Computed values

wurtzite gallium arsenide by PBEsol → unit-cell volume (4 atoms) 92.06 Å³